Computed values

Q: What does DFT (r2SCAN) give for intermetallic La2Ni3IrGa4 (space group P-4m2, No. 115)?
A: The lanthanum 5d density of states at the Fermi energy per eV per lanthanum atom is 0.77, the lanthanum 4f density of states at the Fermi energy per eV per lanthanum atom is 0.091, the nickel 3d density of states at the Fermi energy per eV per nickel atom is 0.54, the iridium 5d density of states at the Fermi energy per eV per iridium atom is 0.41, the gallium 4s density of states at the Fermi energy per eV per gallium atom is 0.054 and the gallium 4p density of states at the Fermi energy per eV per gallium atom is 0.51.

Task: estimate the DFT (r2SCAN) result for intermetallic Ni6Cu5Sn (space group Cmmm, No. 65).
Answer: nickel 3d density of states at the Fermi energy per eV per nickel atom 0.83, copper 3d density of states at the Fermi energy per eV per copper atom 0.19, tin 5s density of states at the Fermi energy per eV per tin atom 0.080 and tin 5p density of states at the Fermi energy per eV per tin atom 0.25